Computed values

Dy2Ir3Ge5 in Ibam was studied in r2SCAN, where its electrons per atom (filled shells, Ge 4p) equals 2.8 and its band centre from the Fermi level (filled shells, Ge 4p) equals -4.08 eV.
Within r2SCAN+DMFT at 600 K with a fixed double counting, paramagnetic, V11Mn8Al5 in C2/m is found to have a paramagnet's gap by DMFT of 0.0 eV, a largest instantaneous local moment along one axis by DMFT of 2.19 μB and a paramagnet's largest lasting local moment along one axis by DMFT of 0.94 μB.
Within r2SCAN, GeNF in Cmc21 is found to have a powder d of 3.57 pm/V, a largest d with pump and harmonic polarised alike of 6.10 pm/V and a Miller ratio of 0.267 pm/V.
Positive charge carriers (holes) in aluminum(III) oxide in C2/m was studied in r2SCAN+SOC, where its Seebeck coefficient at 900 K (doping 1e+18 per cm³) equals 792 μV/K, its Seebeck coefficient at 900 K (doping 1e+19 per cm³) equals 593 μV/K, its Seebeck coefficient at 900 K (doping 1e+20 per cm³) equals 394 μV/K and its Seebeck coefficient at 900 K (doping 1e+21 per cm³) equals 190 μV/K.
Within r2SCAN, HfNbGe in I4/mmm is found to have an interband ε2 (3 eV) of 16 and an interband ε2 (5 eV) of 10.
The Al(Sn)–Al(Sn) complex in cassiterite (tin(IV) oxide) was studied in HSE06, where its binding energy (positive if they attract) (Fermi level at the valence band's top) equals 0.07 eV, its binding energy (positive if they attract) (Fermi level at mid-gap) equals -0.30 eV, its binding energy (positive if they attract) (Fermi level at the conduction band's bottom) equals -0.44 eV and its binding energy (positive if they attract) (between neutral defects) equals 0.26 eV.
Within r2SCAN, BiZrTaO6 in P-31c is found to have an electronic permittivity of 5.27, an ionic permittivity of 105, a refractive index of 2.30, a birefringence of 0.105, a reflectance below the gap of 0.154 and an electronic polarisability of 17.4 Å³ per formula unit.
Li3SrMnN3 in R-3 was studied in r2SCAN, where its magnetic moment equals 0.0 μB per atom.
Mg2Zn3S4Se in Imm2 was studied in WC, where its formation energy equals -1.0 eV per atom.
IrO2 in Pa-3 was studied in r2SCAN, where its density equals 12.64 g/cm³, its mean distance to the nearest neighbour equals 2.006 Å, its lattice constant a equals 4.902 Å and its mean distance from Ir to its 6 nearest neighbours equals 2.006 Å. Experimentally, IrO2 (tetragonal, P42/mnm) has a density of 11.7 g/cm³ (298 K).
Within r2SCAN, Pt2In3 in P-3m1 (uniaxial strain ∥ [11-20]: -1%) is found to have a volume of 20 Å³ per atom.
GeS in P21/m was studied in r2SCAN+rVV10, where its highest phonon frequency equals 327 cm-1, its mean phonon frequency equals 183 cm-1, its Debye temperature of the mean phonon frequency equals 351 K, its widest phonon gap equals 0 cm-1, its zero point energy equals 34.0 meV/atom and its isochoric specific heat at 298 K equals 0.441 J/(g K).
YCo3 in R-3m was studied in HSE06, where its computed band gap equals 0.0 eV.
monoclinic CaGe2O5 (uniaxial strain ∥ [010]: -2%) was studied in HSE06, where its computed smallest direct gap equals 4.769 eV.
C20H18CdN8O10 in P-1 was studied in r2SCAN+rVV10, where its electron mass (along a) equals 1.5 m_e and its electron mass (along b) equals 3.5 m_e.
Within r2SCAN+U, SrMn(PO4)2 in P-3 is found to have a bulk modulus of 65 GPa.